DFT results

## Sc5Rh6Sn [Cmmm]
r2SCAN results
electrons per atom (filled shells, Sc 3d): 1.8
band centre from the Fermi level (filled shells, Sc 3d): -2.85 eV
electrons per atom (filled shells, Rh 4d): 8.4
band centre from the Fermi level (filled shells, Rh 4d): -3.00 eV
electrons per atom (filled shells, Sn 5s): 1.3
band centre from the Fermi level (filled shells, Sn 5s): -8.81 eV

## AuGaZrO4 [C2/c]
r²SCAN+rVV10 results
density: 7.90 g/cm³
energy above competing phases: 100 meV/atom
cohesive energy: 5.78 eV/atom

## MgZn2BeO4 [I-42m], p-type transport
HSE06 + spin-orbit coupling results
Seebeck coefficient at 900 K (doping 1e+18 per cm³): 829 μV/K
Seebeck coefficient at 900 K (doping 1e+19 per cm³): 631 μV/K
Seebeck coefficient at 900 K (doping 1e+20 per cm³): 434 μV/K
Seebeck coefficient at 900 K (doping 1e+21 per cm³): 246 μV/K

## Tl2BaSn2Te4 [C2/m], -3% strain applied along the [010] axis
PBEsol results
remark: doubtful
mean electronic relative permittivity: 18.08
long-wavelength refractive index (mean over directions): 4.252